Simulation summary

r²SCAN predicts that CaZn₇O₈ in P3m1, #156 has a cell volume per atom of 12.4 Å³/atom.
G0W0 with spin-orbit coupling predicts that RbPbF₃ in R3c, #161 has a calculated energy band gap of 6.25 eV.
PET-OMAD-S (machine-learned potential) gives Ti₂NbCN₂ in P3m1, #156 a bulk modulus B_0 of 264 GPa.
LDA gives a sheet of MnSSe in P2/m, #10 (1L) an energy of cleavage of 0.40 J m⁻².